Calculated properties

MgSiO3 in C2/m was studied in DFT (LDA), where its unit cell volume equals 194.4 Å³, its number of atoms in the cell equals 20 and its volume per atom equals 9.718 Å³. Within DFT-r2SCAN, MgHf3Mo in P4/nmm is found to have a conventional cell volume (Z = 2) of 207.4 Å³. Al4PAs2Sb in Pm was studied in PBE+D3, where its unit cell volume equals 191.3 Å³ and its number of formula units Z equals 1. Within r²SCAN+rVV10, CSe2 in P42/mnm is found to have a conventional cell volume (6 atoms) of 179.6 Å³.